| compound | space group | method | result |
|---|---|---|---|
| UI₃Br | Cmcm, orthorhombic | r²SCAN+rVV10 | closest U–Br contact distance 2.66 angstrom; closest U–I contact distance 2.90 angstrom |
| Rb₂CuCl₅ | I4mm, tetragonal | r²SCAN+rVV10 | closest Cu–Cl contact distance 2.22 angstrom; closest Rb–Cl contact distance 3.36 angstrom |
| GaOsO4 | I41md | DFT-r2SCAN | closest Os–O contact distance 1.93 angstrom; closest Ga–O contact distance 1.95 angstrom |
| hafnium titanate | I-4m2, tetragonal | DFT-r2SCAN | closest Ti–O contact distance 1.97 angstrom; closest Hf–O contact distance 2.02 angstrom |
| Ca2InGe | P21/m | DFT-r2SCAN | closest In–Ge contact distance 2.76 angstrom; closest Ca–Ge contact distance 3.15 angstrom |
| KNa₂RhBr₆ | R3, rhombohedral | r²SCAN+rVV10 | closest Rh–Br contact distance 2.49 angstrom; closest Na–Br contact distance 2.86 angstrom; closest K–Br contact distance 3.11 angstrom |
| Ba₂AgIn₃Sn₄ | P-4m2, tetragonal | DFT-r2SCAN | closest In–Sn contact distance 2.83 angstrom; closest Ag–Sn contact distance 2.94 angstrom; closest Ba–Ag contact distance 3.76 angstrom |
| W₂FePt | P4/mmm, tetragonal | DFT-r2SCAN | closest Fe–Pt contact distance 2.67 angstrom; first-neighbor distance r(W–W) 2.67 angstrom |
| Y₄RhIr₃ | P4/mmm, tetragonal | DFT-r2SCAN | closest Y–Ir contact distance 2.96 angstrom; closest Y–Rh contact distance 2.96 angstrom |
| Fr₂NaCmBr₆ | Fm-3m, cubic | r²SCAN+rVV10 | minimum Cm–Br interatomic distance 2.83 angstrom; closest Na–Br contact distance 2.85 angstrom; closest Fr–Br contact distance 4.02 angstrom |
| ScVO2Cl2 | Pmm2 | r²SCAN+U+rVV10 | closest V–O contact distance 2.00 angstrom; closest Sc–O contact distance 2.02 angstrom; closest V–Cl contact distance 2.39 angstrom; closest Sc–Cl contact distance 2.49 angstrom |
| K₄BeF₆ | Cc, monoclinic | DFT-r2SCAN | closest Be–F contact distance 1.55 angstrom; closest K–F contact distance 2.51 angstrom |
| NaUO₃Cl | P2₁/m, monoclinic | r²SCAN+rVV10 | closest U–O contact distance 1.82 angstrom; closest Na–O contact distance 2.44 angstrom; closest Na–Cl contact distance 2.85 angstrom |
| Bi₂Ge₂Te₅ | R3m, rhombohedral | r²SCAN+rVV10 | closest Ge–Te contact distance 2.82 angstrom; closest Bi–Te contact distance 3.03 angstrom |
| Y₆PtSe₄ | Cmcm, orthorhombic | DFT-r2SCAN | closest Y–Se contact distance 2.81 angstrom; closest Y–Pt contact distance 2.87 angstrom |
| RbTlBe₂F₆ | Imma, orthorhombic | DFT-r2SCAN | closest Be–F contact distance 1.50 angstrom; closest Tl–F contact distance 2.76 angstrom; closest Rb–F contact distance 2.90 angstrom |
| Gd[B(OH)4](SO4)·2H2O | P21/m | r²SCAN+rVV10 | closest H–O contact distance 0.97 angstrom; closest B–O contact distance 1.46 angstrom; closest S–O contact distance 1.46 angstrom; closest Gd–O contact distance 2.36 angstrom |
| Li₆WP₄ | P6₃mc, hexagonal | DFT-r2SCAN | closest W–P contact distance 2.28 angstrom; closest Li–P contact distance 2.55 angstrom |
| Gd2Te4O11 | C2/c | DFT-r2SCAN | closest Te–O contact distance 1.84 angstrom; closest Gd–O contact distance 2.30 angstrom |
| La₄CO₂S | P2/m, monoclinic | DFT-r2SCAN | closest La–O contact distance 2.61 angstrom; closest La–C contact distance 2.68 angstrom; closest La–S contact distance 2.83 angstrom |
| MnGaCl₅ | C2/c, monoclinic | r²SCAN+U+rVV10 | closest Ga–Cl contact distance 2.18 angstrom; closest Mn–Cl contact distance 2.43 angstrom |
| NdEr₃S₆ | P2₁/m, monoclinic | DFT-r2SCAN | closest Er–S contact distance 2.63 angstrom; closest Nd–S contact distance 2.89 angstrom |
| Ca₃Ga₂Sb₄ | C2/c, monoclinic | r²SCAN+rVV10 | closest Ga–Sb contact distance 2.62 angstrom; closest Ca–Sb contact distance 3.07 angstrom |
| Sr₂CaPd₆Pt₃ | R-3m, rhombohedral | DFT-r2SCAN | closest Pd–Pt contact distance 2.67 angstrom; closest Sr–Pd contact distance 3.12 angstrom; closest Ca–Pt contact distance 3.14 angstrom |
| Sc₂Ni₅GaB₂ | P4/mbm, tetragonal | DFT-r2SCAN | closest Ni–B contact distance 2.09 angstrom; closest Sc–B contact distance 2.51 angstrom; closest Ni–Ga contact distance 2.55 angstrom |
| RbNaCe₂S₄ | Imma, orthorhombic | r²SCAN+rVV10 | closest Ce–S contact distance 2.84 angstrom; closest Na–S contact distance 3.12 angstrom; closest Rb–S contact distance 3.18 angstrom |
| Ba₂Co₄Ge₃As | Amm2, orthorhombic | DFT-r2SCAN | closest Co–As contact distance 2.34 angstrom; closest Co–Ge contact distance 2.35 angstrom; closest Ba–As contact distance 3.42 angstrom |
| Zn₃Ni₂Mn₄O₁₂ | C2/c, monoclinic | r²SCAN+U | closest Mn–O contact distance 1.88 angstrom; closest Zn–O contact distance 1.95 angstrom; closest Ni–O contact distance 2.01 angstrom |
| RbAlThSe₄ | P2₁/m, monoclinic | r²SCAN+rVV10 | closest Al–Se contact distance 2.34 angstrom; closest Th–Se contact distance 2.92 angstrom; closest Rb–Se contact distance 3.33 angstrom |
| Gd6PoO12 | R-3 | DFT-r2SCAN | closest Po–O contact distance 2.06 angstrom; closest Gd–O contact distance 2.24 angstrom |
| La6IrS5 | C2/m | r²SCAN+rVV10 | closest La–Ir contact distance 2.90 angstrom; closest La–S contact distance 2.95 angstrom |
| K₃LiNp₂Te₆ | C2/m, monoclinic | r²SCAN+rVV10 | closest Np–Te contact distance 3.06 angstrom; closest Li–Te contact distance 3.13 angstrom; closest K–Te contact distance 3.46 angstrom |